Q: What does r2SCAN+rVV10 give for glassy Si0.662C0.085N0.254:H (29 at.% H, 2.487 g/cc) (remark: a learned potential made the glass)?
A: The vibrational entropy at 300 K is 1.42 k_B per atom and the zero-point energy is 140 meV/atom.

Task: estimate the r2SCAN meta-GGA result for melt-quenched amorphous Ni-B (36 at.% B, balance Ni) (remark: a learned potential made the glass).
Answer: vibrational entropy at 300 K 2.67 k_B per atom and zero-point energy 57.6 meV/atom

Q: What does r2SCAN+rVV10 give for glassy Si0.36C0.64:H (11 at.% H, 2.362 g/cc) (remark: a learned potential made the glass)?
A: The vibrational entropy at 300 K is 1.111 k_B per atom and the zero-point energy is 135 meV/atom.

Q: What does r2SCAN+rVV10 give for amorphous Nb53Ba27Si20 oxide (remark: a learned potential made the glass)?
A: The vibrational entropy at 300 K is 2.56 k_B per atom and the zero-point energy is 72.9 meV/atom.

Task: estimate the r2SCAN+rVV10 result for glassy silicon boron oxide (Si0.82B0.18O1.91) (remark: a learned potential made the glass; the cells have voids).
Answer: vibrational entropy at 300 K 1.68 k_B per atom and zero-point energy 109 meV/atom

Task: estimate the r2SCAN+rVV10 result for glassy hafnium yttrium aluminum oxide (Y/(Hf+Y+Al) = 0.31, Al/(Hf+Y+Al) = 0.25) (remark: a learned potential made the glass).
Answer: vibrational entropy at 300 K 2.31 k_B per atom and zero-point energy 70.3 meV/atom

Q: What does r2SCAN meta-GGA give for melt-quenched amorphous W-Ir-Au (40 at.% Ir and 5 at.% Au, balance W) (remark: a learned potential made the glass)?
A: The vibrational entropy at 300 K is 4.71 k_B per atom and the zero-point energy is 24.5 meV/atom.

Task: estimate the r2SCAN+rVV10 result for glassy aluminum yttrium zirconium lanthanum oxide (Y/(Al+Y+Zr+La) = 0.15, Zr/(Al+Y+Zr+La) = 0.13, La/(Al+Y+Zr+La) = 0.1) (remark: a learned potential made the glass).
Answer: vibrational entropy at 300 K 2.02 k_B per atom and zero-point energy 79.1 meV/atom

Task: estimate the r2SCAN+rVV10 result for glassy tantalum bismuth zinc titanium oxide (Bi/(Ta+Bi+Zn+Ti) = 0.25, Zn/(Ta+Bi+Zn+Ti) = 0.09, Ti/(Ta+Bi+Zn+Ti) = 0.08) (remark: a learned potential made the glass).
Answer: vibrational entropy at 300 K 2.69 k_B per atom and zero-point energy 66.4 meV/atom

Q: What does r2SCAN+rVV10 give for glassy boron silicon magnesium oxide (Si/(B+Si+Mg) = 0.2, Mg/(B+Si+Mg) = 0.17) (remark: a learned potential made the glass)?
A: The vibrational entropy at 300 K is 1.62 k_B per atom and the zero-point energy is 117 meV/atom.

Q: What does r2SCAN+rVV10 give for glassy silicon boron oxide (Si0.87B0.13O1.935) (remark: a learned potential made the glass; the cells have voids)?
A: The vibrational entropy at 300 K is 1.66 k_B per atom and the zero-point energy is 108 meV/atom.

Q: What does r2SCAN+rVV10 give for glassy Te-Ge-Sb (11 at.% Ge and 10 at.% Sb, balance Te) (remark: a learned potential made the glass)?
A: The vibrational entropy at 300 K is 6.07 k_B per atom and the zero-point energy is 17.6 meV/atom.

Q: What does r2SCAN+rVV10 give for glassy Ge-Se-Te-Sb (29 at.% Se, 22 at.% Te and 14 at.% Sb, balance Ge) (remark: a learned potential made the glass)?
A: The vibrational entropy at 300 K is 5.27 k_B per atom and the zero-point energy is 22.7 meV/atom.

Q: What does r2SCAN+rVV10 give for amorphous Si71Al29 oxynitride with 71% N (remark: a learned potential made the glass)?
A: The vibrational entropy at 300 K is 1.34 k_B per atom and the zero-point energy is 106 meV/atom.

Task: estimate the r2SCAN+rVV10 result for glassy Se-Ge-Ga (25 at.% Ge and 12 at.% Ga, balance Se) (remark: a learned potential made the glass).
Answer: vibrational entropy at 300 K 4.68 k_B per atom and zero-point energy 28.5 meV/atom

Task: estimate the r2SCAN+rVV10 result for glassy silicon aluminum titanium oxide (Al/(Si+Al+Ti) = 0.27, Ti/(Si+Al+Ti) = 0.09) (remark: a learned potential made the glass).
Answer: vibrational entropy at 300 K 1.76 k_B per atom and zero-point energy 98.7 meV/atom

Task: estimate the r2SCAN+rVV10 result for glassy HfLaSrON (23.4 at.% Hf, 12.7 at.% La, 3.6 at.% Sr, 42.2 at.% O and 18.1 at.% N) (remark: a learned potential made the glass).
Answer: vibrational entropy at 300 K 2.83 k_B per atom and zero-point energy 59.5 meV/atom

Q: What does r2SCAN+rVV10 give for glassy titanium tantalum tellurium oxide (Ti/(Ti+Ta+Te) = 0.23, Ta/(Ti+Ta+Te) = 0.22) (remark: a learned potential made the glass)?
A: The vibrational entropy at 300 K is 2.59 k_B per atom and the zero-point energy is 67.2 meV/atom.

Task: estimate the r2SCAN+rVV10 result for glassy zirconium silicon lanthanum oxide (Si/(Zr+Si+La) = 0.37, La/(Zr+Si+La) = 0.08) (remark: a learned potential made the glass).
Answer: vibrational entropy at 300 K 2.10 k_B per atom and zero-point energy 80.4 meV/atom

Q: What does r2SCAN+rVV10 give for glassy SiN0.124 (2.512 g/cc) (remark: a learned potential made the glass)?
A: The vibrational entropy at 300 K is 2.27 k_B per atom and the zero-point energy is 67.4 meV/atom.

Q: What does r2SCAN+rVV10 give for glassy indium germanium tin silicon oxide (Ge/(In+Ge+Sn+Si) = 0.22, Sn/(In+Ge+Sn+Si) = 0.19, Si/(In+Ge+Sn+Si) = 0.16) (remark: a learned potential made the glass)?
A: The vibrational entropy at 300 K is 2.36 k_B per atom and the zero-point energy is 74.0 meV/atom.

Q: What does r2SCAN+rVV10 give for amorphous C62B38 at 3.042 g/cm³ (remark: a learned potential made the glass; the glass is under strong stress)?
A: The vibrational entropy at 300 K is 0.600 k_B per atom and the zero-point energy is 152 meV/atom.

Q: What does r2SCAN+rVV10 give for amorphous Si54Al24Y22 oxynitride with 18% N (remark: a learned potential made the glass)?
A: The vibrational entropy at 300 K is 1.78 k_B per atom and the zero-point energy is 93.6 meV/atom.

Q: What does r2SCAN+rVV10 give for glassy SiLaZrON (19.7 at.% Si, 12.2 at.% La, 7.5 at.% Zr, 37 at.% O and 23.7 at.% N) (remark: a learned potential made the glass)?
A: The vibrational entropy at 300 K is 2.12 k_B per atom and the zero-point energy is 83.4 meV/atom.